First-principles data

CSi₃ (space group P3m1) was studied in DFT-PBE, where its unit-cell volume equals 59.32 Å³, its number of formula units Z equals 1 and its volume per atom equals 14.83 Å³.
Li₃Mg₂Ni₂RuO₈ (space group Fmm2) was studied in r²SCAN+U, where its unit-cell volume equals 579.8 Å³, its number of formula units Z equals 4 and its volume per atom equals 9.060 Å³.
Cs6HfTeF8 (space group Fm-3m) was studied in r²SCAN+rVV10, where its unit-cell volume (64 atoms) equals 1679 Å³.
Within optPBE-vdW, Ti3V3C2N4 (space group P3m1) is found to have a unit-cell volume (12 atoms) of 112.5 Å³.
Within DFT-PBE, W₆HgSiSe₆ (space group P-6) is found to have a unit-cell volume (14 atoms) of 297.2 Å³.
Mg₃InSb₅Se₆S₆ (space group Cm) was studied in r²SCANh, where its unit-cell volume (Z = 2) equals 1155 Å³.
Al₃AsS₃ (space group R3m) was studied in DFT-PBEsol, where its unit-cell volume (hexagonal axes, Z = 3) equals 398.9 Å³.
Within OFR2, BaYPt₂ (space group P4/mmm) is found to have a unit-cell volume of 94.70 Å³ and a number of atoms in the cell of 4.
Sr₄Au₂N (space group I4/mmm) was studied in DFT-PBEsol, where its unit-cell volume equals 399.6 Å³ and its number of formula units Z equals 2.
Within DFT-HSE06, Ge₅Si (space group P-62m) is found to have a unit-cell volume of 268.7 Å³, a number of formula units Z of 2 and a volume per atom of 22.39 Å³.
Ti₂Ni₅Pd (space group P3m1) was studied in DFT-r2SCAN, where its unit-cell volume equals 577.4 Å³ and its number of atoms in the cell equals 48.
Within DFT-PBEsol, PbSnZnSe₃ (space group I4mm) is found to have a unit-cell volume of 299.9 Å³ and a number of formula units Z of 2.
LiHoO₂ (space group R-3m) was studied in DFT-r2SCAN, where its unit-cell volume (hexagonal axes, 12 atoms) equals 144.1 Å³.
Ti₄CoCu₃ (space group P4mm) was studied in DFT-PBEsol, where its unit-cell volume equals 108.4 Å³ and its number of formula units Z equals 1.
Ti₃Mn (space group Immm) was studied in PET-OMat-S (machine-learned potential), where its unit-cell volume equals 121.9 Å³ and its number of atoms in the cell equals 8.
Within DFT-r2SCAN, MgZrRhIr (space group F-43m) is found to have a unit-cell volume (16 atoms) of 259.4 Å³.
Ba₂Au (space group Cmce) was studied in DFT-HSE06, where its unit-cell volume equals 623.2 Å³ and its number of atoms in the cell equals 12.
Cd₂Hg₂S₃Te (space group Pc) was studied in r²SCAN+D4, where its unit-cell volume equals 440.6 Å³ and its number of formula units Z equals 2.
Within DFT-r2SCAN, YHf₃N₅ (space group Cm) is found to have a unit-cell volume (18 atoms) of 242.5 Å³.
Within DFT-PBE, ZnBeCl₄ (space group I-4) is found to have a unit-cell volume (12 atoms) of 304.9 Å³.
YV₆W (space group P-1) was studied in DFT-r2SCAN, where its unit-cell volume (Z = 10) equals 1302 Å³ and its volume per atom equals 16.27 Å³.
Within DFT-r2SCAN, YRh4In6 (space group I-42m) is found to have a unit-cell volume (22 atoms) of 467.9 Å³.
Within DFT-r2SCAN, ThCu₂Ge₂ (space group I4/mmm) is found to have a unit-cell volume (10 atoms) of 175.4 Å³.
Within vdW-DF3-opt2, Mg₃Hg₃S₄Se₂ (space group P3m1) is found to have a unit-cell volume of 305.1 Å³ and a number of formula units Z of 1.
Zn₂Hf₂S₅O (space group P1) was studied in DFT-r2SCAN, where its unit-cell volume (Z = 1) equals 193.6 Å³.
Within DFT-r2SCAN, Na₂NpTiS₄ (space group P2/m) is found to have a unit-cell volume (8 atoms) of 168.6 Å³.
Within DFT-r2SCAN, Mo₂C (space group P-31m) is found to have a unit-cell volume of 112.0 Å³ and a number of atoms in the cell of 9.
MgZnO2 (space group Pmc21) was studied in DFT-PBEsol, where its unit-cell volume equals 94.84 Å³ and its number of atoms in the cell equals 8.
In₃GaP₂Sb₂ (space group Cm) was studied in DFT-r2SCAN, where its unit-cell volume equals 458.3 Å³, its number of formula units Z equals 2 and its volume per atom equals 28.64 Å³.
Mn9CoGe4 (space group I222) was studied in DFT-r2SCAN, where its unit-cell volume (Z = 2) equals 390.0 Å³.
HgZnSeS (space group Cc) was studied in r²SCAN50, where its unit-cell volume equals 378.9 Å³ and its number of atoms in the cell equals 16.
Within PBE+U, Sr₂Mn₃CuO₆ (space group Fmmm) is found to have a unit-cell volume of 1309 Å³ and a number of formula units Z of 8.